Simulation summary

## AgCuZnSnSe₄ (P1)
HSE12 results
remark: doubtful: it includes the strain energy of another functional's geometry
energy relative to the I4̄ ordering: -5.800 meV atom⁻¹

## junction between In₀.₆₈₇₅Ga₀.₃₁₂₅As₀.₈₇₅P₀.₁₂₅ and In₀.₈₁₂₅Al₀.₁₈₇₅As₀.₂₅P₀.₇₅ (substrate: InP(001))
HSE06 + SOC results
conduction band lineup (In₀.₈₁₂₅Al₀.₁₈₇₅As₀.₂₅P₀.₇₅ measured from In₀.₆₈₇₅Ga₀.₃₁₂₅As₀.₈₇₅P₀.₁₂₅): 0.484 eV
valence band lineup (In₀.₆₈₇₅Ga₀.₃₁₂₅As₀.₈₇₅P₀.₁₂₅ measured from In₀.₈₁₂₅Al₀.₁₈₇₅As₀.₂₅P₀.₇₅): 0.387 eV
theoretical band gap E_g of In₀.₆₈₇₅Ga₀.₃₁₂₅As₀.₈₇₅P₀.₁₂₅: 0.594 eV
theoretical band gap E_g of In₀.₈₁₂₅Al₀.₁₈₇₅As₀.₂₅P₀.₇₅: 1.464 eV